DFT results

PtSnBi3 (No. 12) by r2SCAN+rVV10 -> volume of the unit cell (20 atoms) 571.6 Å³, volume per atom 28.58 Å³
Bi2S (No. 10) by r2SCAN+rVV10 -> volume of the unit cell 275.1 Å³, number of formula units Z 3
scheelite strontium tungstate by GGA-PBEsol -> volume of the unit cell 347.8 Å³, number of formula units Z 4
ScLuTi2O6 (No. 164) by GGA-PBE -> volume of the unit cell 120.6 Å³, number of formula units Z 1
ordered LaAl0.5In0.5O (No. 99) by GGA-PBEsol -> volume of the unit cell 134.5 Å³, number of atoms in the cell 6, volume per atom 22.41 Å³
La2Si2As2P3H (No. 4) by r²SCAN -> volume of the unit cell (40 atoms) 851.2 Å³
SrPbSO6 (No. 149) by BEEF-vdW -> volume of the unit cell 126.6 Å³, number of formula units Z 1
Hf2CO (No. 129) by GGA-PBEsol -> volume of the unit cell (8 atoms) 95.28 Å³, volume per atom 11.91 Å³
SrGeF (No. 12) by HSE06 -> volume of the unit cell 252.5 Å³, number of atoms in the cell 12, volume per atom 21.04 Å³
Pt2AuCd (No. 166) by GGA-PBE -> volume of the unit cell (hexagonal axes, 12 atoms) 204.6 Å³
KTlO2 (No. 166) by r2SCAN+rVV10 -> volume of the unit cell (hexagonal axes) 185.9 Å³, number of atoms in the cell 12
simple cubic arsenic by GGA-PBE -> volume of the unit cell (1 atom) 20.41 Å³
TiMo3 (P2/m) by SevenNet-l3i5 (machine-learned potential) -> volume of the unit cell 63.19 Å³, number of formula units Z 1
U3Ni3Sn4 (No. 220) by r²SCAN -> volume of the unit cell 841.2 Å³, number of formula units Z 4, volume per atom 21.03 Å³
rhombohedral boron nitride by rVV10 -> volume of the unit cell (hexagonal axes, Z = 3) 54.09 Å³
KScS2 (No. 5) by PET-MAD-S 1.6 (machine-learned potential) -> volume of the unit cell 563.0 Å³, number of formula units Z 4
Ag2Bi4Se7 (R-3m) by r2SCAN+rVV10 -> volume of the unit cell (hexagonal axes) 1026 Å³, number of formula units Z 3
Zn4S3Te (Pm) by GGA-PBEsol -> volume of the unit cell (8 atoms) 169.7 Å³
sodium nitrate (No. 155) by PET-MAD-S 1.6 (machine-learned potential) -> volume of the unit cell (hexagonal axes, 15 atoms) 188.0 Å³
Ni2IrPt (No. 166) by r²SCAN -> volume of the unit cell (hexagonal axes, 12 atoms) 156.0 Å³
Mg2Ga2O5 (No. 160) by GGA-PBEsol -> volume of the unit cell (hexagonal axes, 27 atoms) 295.8 Å³
villiaumite (sodium fluoride) by GGA-PBEsol -> volume of the unit cell 100.3 Å³, number of atoms in the cell 8, volume per atom 12.54 Å³
Ta4P (No. 97) by r²SCAN -> volume of the unit cell (10 atoms) 173.9 Å³
SrZrAu2 (No. 123) by PET-OMat-S (machine-learned potential) -> volume of the unit cell (4 atoms) 95.78 Å³, volume per atom 23.94 Å³
sodium yttrium sulfide (No. 166) by r²SCAN -> volume of the unit cell (hexagonal axes) 271.9 Å³, number of atoms in the cell 12
NbCo (No. 166) by r²SCAN -> volume of the unit cell (hexagonal axes, 78 atoms) 1101 Å³
Ge2Bi2Te5 (No. 8) by GGA-PBEsol -> volume of the unit cell (18 atoms) 560.5 Å³
GaPbIO6 (No. 149) by GGA-PBEsol -> volume of the unit cell 124.7 Å³, number of atoms in the cell 9
KScCdF6 (P312) by PET-MAD-S 1.6 (machine-learned potential) -> volume of the unit cell 156.4 Å³, number of formula units Z 1
Cs3AuI2 (Immm) by r2SCAN+SOC -> volume of the unit cell 665.7 Å³, number of atoms in the cell 12
cadmium tin arsenide (No. 166) by r²SCAN -> volume of the unit cell (hexagonal axes) 273.9 Å³, number of atoms in the cell 12
B2Po2O7 (No. 12) by GGA-PBEsol -> volume of the unit cell 248.6 Å³, number of atoms in the cell 22